[rVV10] ordered Sn0.5Ge0.5Se2 (C2/m) (remark: doubtful: it relaxed to a cell whose proportions differ from the given one's by over 8%): unit-cell volume = 302.5 Å³, number of atoms in the cell = 12
[MACE-MPA-0 (machine-learned potential)] Na3CuBr4 (P-43m): unit cell volume = 261.4 Å³, number of atoms in the cell = 8, volume per atom = 32.67 Å³
[GFN1-xTB (tight binding)] SnGeSi4N8 (Pm): unit cell volume = 166.1 Å³, number of formula units Z = 1
[PET-OMat-S (machine-learned potential)] MnFeIr2Co2Pb2 (P-4m2): volume of the unit cell = 125.5 Å³, number of formula units Z = 1, volume per atom = 15.69 Å³
[HSE06+D3] NaZnSb (Pnma): unit cell volume (12 atoms) = 263.4 Å³, volume per atom = 21.95 Å³
[DFT-PBEsol] AlGaO3 (R32): unit-cell volume (hexagonal axes) = 274.4 Å³, number of formula units Z = 6
[revTPSS] Zn2GeO4 (R-3): unit-cell volume (hexagonal axes, Z = 18) = 1720 Å³
[DFT-r2SCAN] AcBiO4 (I41/amd): unit cell volume (24 atoms) = 356.6 Å³, volume per atom = 14.86 Å³
[DFT-PBEsol] MnReAu2Ga4 (C2/m): unit cell volume (32 atoms) = 500.1 Å³
[PET-OMAD-S (machine-learned potential)] Ti3Mo5 (C2): unit cell volume = 245.2 Å³, number of atoms in the cell = 16, volume per atom = 15.33 Å³
[DFT-PBE] Cr2WTa3C6 (P3): unit cell volume = 133.1 Å³, number of formula units Z = 1
[MACE-MPA-0 (machine-learned potential)] Fe2PtPd4Ni5 (Pm): unit cell volume (Z = 1) = 158.3 Å³
[SG4] ordered Ba0.5Sr0.5Cu2 (Immm): volume of the unit cell = 270.2 Å³, number of atoms in the cell = 12, volume per atom = 22.52 Å³
[DFT-HSE06] ScCo3B (Pm-3m) (remark: doubtful): unit cell volume (Z = 1) = 63.26 Å³
[BLYP] Cu3SbSe4 (I-42m): unit cell volume = 401.4 Å³, number of atoms in the cell = 16, volume per atom = 25.09 Å³
[rVV10] In6S2Se2Te5 (C2/m): unit cell volume (30 atoms) = 881.5 Å³
[DFT-r2SCAN] Co5PdS8 (F-43m): unit cell volume = 853.4 Å³, number of formula units Z = 4
[DFT-r2SCAN] Hf2GaGe (P21/m): conventional cell volume (8 atoms) = 145.6 Å³
[r2SCAN+rVV10] Pt2Ni3In4 (P3m1): conventional cell volume = 155.4 Å³, number of atoms in the cell = 9
[DFT-r2SCAN] HgInSbTe (I212121): volume of the unit cell (Z = 4) = 572.2 Å³
[HSE03] HfZrGe2O8 (Cm): unit-cell volume = 292.6 Å³, number of formula units Z = 2
[DFT-r2SCAN] Bi2Ge2S5 (Pnma): cell volume V (Z = 4) = 877.7 Å³
[DFT-PBEsol] Ti2CrRuN4 (P-6m2): conventional cell volume (Z = 1) = 72.79 Å³
[r2SCAN+D4] CuInSSe (I212121): unit cell volume = 361.0 Å³, number of atoms in the cell = 16